{"compound": "Nb on amorphous Al2O3", "method": "DFT-r2SCAN", "remark": "a learned potential made the glass", "work function of the metal surface exposed by separating the interface [eV]": 3.790, "unrelaxed work of separation [J/m²]": 2.509}
{"compound": "KAgTa2Si4O14", "space_group": "P21", "method": "DFT-r2SCAN", "shear modulus G [GPa]": 56, "E [GPa]": 140}
{"compound": "Ag7Au5", "space_group": "Pmm2, orthorhombic", "method": "DFT-r2SCAN", "enthalpy of formation [eV atom⁻¹]": -0.05}
{"compound": "Ta5Al2C3", "space_group": "R-3m, rhombohedral", "method": "SevenNet-l3i5 (machine-learned potential)", "elastic constant C44 [GPa]": 83.51, "Poisson's ratio (Hill)": 0.324, "isotropic aggregate VP [km s⁻¹]": 4.992, "S-wave velocity of the polycrystalline material [km s⁻¹]": 2.546, "θD from the mean sound velocity [K]": 353.5}
{"compound": "Na2CsNbO4", "space_group": "I-42m, tetragonal", "system": "-2% (001) biaxial strain", "method": "HISS", "V/N [Å^3/atom]": 17.6}
{"compound": "Bi2O2ClBr", "system": "sheet, -2% biaxial strain in its plane", "method": "SevenNet-l3i5+D3(BJ) (machine-learned potential)", "energy relative to the unstrained structure [meV/atom]": 8.161, "mean in-plane 2D stress (positive = tensile) [N/m]": -2.727}
{"compound": "Ca2SmTaO6", "space_group": "Pc, monoclinic", "method": "DFT-r2SCAN", "me* [m0]": 3.10}
{"compound": "Pt2O3F2", "space_group": "P-1", "method": "DFT-r2SCAN", "DOS at the Fermi level [per eV per atom]": 0.30}
{"compound": "Cu2ScInO4", "space_group": "P-3m1, trigonal", "method": "DFT-r2SCAN", "m* of holes parallel to the (001) plane [m0]": 2.0, "hole effective mass along [001] [m0]": 8.0}
{"compound": "AuCu2Zn", "space_group": "I-4m2, tetragonal", "method": "PET-OMat-S (machine-learned potential)", "min. optical phonon freq. at Γ (imag. as negative) [cm^-1]": 82.42}
{"compound": "Cu2ZrSTe2", "space_group": "P-1, triclinic", "system": "neutral tellurium-site vacancy (4-fold site), 24-atom host supercell, chemical potentials taken from the elemental phases", "method": "DFT-HSE06", "remark": "doubtful: it includes the strain energy of another functional's geometry", "energy of formation [eV]": 3.33}
{"compound": "Sc2Pt2Al3Ge", "space_group": "Cm", "method": "DFT-r2SCAN", "density of states at the Fermi energy including spin-orbit interaction [per eV per atom]": 0.25}
{"compound": "Cu9Hg2Ge", "space_group": "P4/mmm, tetragonal", "system": "with the lattice vectors of Cu9Zn2Ge", "method": "r2SCAN+SOC", "calculated bandgap [eV]": 0.00}
{"compound": "Ba2Pd4SbAs3", "space_group": "P-4m2, tetragonal", "method": "DFT-r2SCAN", "V/N [Å^3/atom]": 22.0}
{"compound": "Y3Ir2PdSn3", "space_group": "P-62m", "method": "DFT-r2SCAN", "intraband plasma frequency [eV]": 3.74, "RMS Fermi velocity [×10⁵ m/s]": 5.49, "ρ·λ [×10⁻¹⁶ Ω m²]": 20.7, "lowest free-carrier plasma energy [eV]": 2.59, "largest principal plasma frequency [eV]": 5.34, "resistivity × MFP along the best axis [×10⁻¹⁶ Ω m²]": 10.6}
{"compound": "Ba9SrTi10O30", "space_group": "P4, tetragonal", "method": "DFT-r2SCAN", "cell parameter a [Å]": 8.867, "c-axis lattice parameter [Å]": 8.185}
{"compound": "LaCo2Cu", "space_group": "R-3m, rhombohedral", "method": "DFT-r2SCAN", "occupation n_3d per Cu atom": 9.7, "Cu 3d-band center vs. EF (occupied states) [eV]": -3.23}
{"compound": "AlTaO4", "space_group": "C2/m, monoclinic", "system": "magnesium replacing aluminum, under the most favorable growth conditions for the defect", "method": "r2SCAN with HSE06 band edges", "formation energy ΔEf with the Fermi level at the center of the bandgap [eV]": 0.57}
{"compound": "AgPbPuO5", "space_group": "C2/c, monoclinic", "method": "DFT-r2SCAN", "effective electron mass at 10° to the [101] direction [m0]": 3.4, "effective electron mass at 11° to the [10−1] direction [m0]": 4.9, "electron effective mass along [010] [m0]": 41}
{"compound": "Ga4GeSb2Te", "space_group": "I-42m, tetragonal", "system": "temperature: 300, grain: 1", "method": "DFT-HSE06", "lattice thermal cond. κ_latt ∥ c (T = 300 K, HSE06, Boltzmann eq.) [W m⁻¹ K⁻¹]": 12.00}
{"compound": "SrSc2S4", "space_group": "Pnma, orthorhombic", "method": "DFT-r2SCAN", "electron DOS mass [m0]": 0.78, "hole density-of-states effective mass [m0]": 1.25, "minimum CB to CB+1 separation ΔE_min around the CBM [eV]": 0.18, "minimum directional electron effective mass [m0]": 0.36, "m*e along the heaviest axis [m0]": 1.48, "abs(Ec↑ − Ec↓) [eV]": 0.00}
{"compound": "Y5Rh2In4", "space_group": "Pbam", "system": "(100) surface, ending in Y over In", "method": "DFT-r2SCAN", "WF [eV]": 3.33}
{"compound": "SrCaSnN", "space_group": "Cmcm, orthorhombic", "system": "(010) surface plane, terminated by Sr over N", "method": "DFT-r2SCAN", "WF [eV]": 2.81}
{"compound": "Ti2AuC", "space_group": "P63/mmc", "method": "DFT-r2SCAN", "shear modulus G [GPa]": 67.2, "E [GPa]": 178, "Poisson's ratio (μ)": 0.33, "ρ_calc [g/cm³]": 9.14, "bulk modulus B [GPa]": 172, "elastic anisotropy (universal index)": 0.34}
{"compound": "Cs2NaSmCl6", "space_group": "Fm-3m, cubic", "system": "under 8 GPa pressure", "method": "DFT-PBEsol", "net spin moment [μ_B/atom]": 0.50}
{"compound": "BeSe0.369S0.631", "space_group": "F-43m, cubic", "system": "configurationally random alloy", "method": "DFT-HSE06", "calculated bandgap [eV]": 3.73}
{"compound": "Ba2LaYSe4", "space_group": "P2/m, monoclinic", "method": "r2SCAN+rVV10", "bandwidth of hyperbolic dispersion [eV]": 0.00, "average interband ε₂ between 800 and 2500 nm": 1.9}
{"compound": "ZrPt5Zn4", "space_group": "P4/mmm", "method": "DFT-r2SCAN", "density of electronic states g(E) within roughly 0.4 eV on either side of the Fermi level [states/eV per atom]": 0.343}
{"compound": "Mn2FeB2", "space_group": "P4/mbm", "method": "DFT-r2SCAN", "largest atom-resolved magnetic moment [μ_B]": 2.38, "magnetisation μ0M [T]": 1.71, "magnitude of the spin polarisation of the Fermi-level density of states [%]": 43, "magnetic energy difference ΔE = E_other − EFM (lowest-energy other order) [meV per magnetic atom]": 47}
{"compound": "C5H11NO2", "space_group": "P21/c, monoclinic", "method": "r2SCAN+rVV10", "minimum hydrogen–nitrogen bond distance d_min [Å]": 1.01, "minimum carbon–hydrogen bond distance d_min [Å]": 1.09, "minimum carbon–oxygen bond distance d_min [Å]": 1.23}
{"compound": "LaRh2SnGe", "space_group": "P4/nmm, tetragonal", "method": "DFT-r2SCAN", "ρλ product along the least favorable axis [×10⁻¹⁶ Ω m²]": 26.3}
{"compound": "Ti3PbO", "space_group": "Pm-3m", "method": "TM", "net spin moment [μ_B/atom]": 0.50}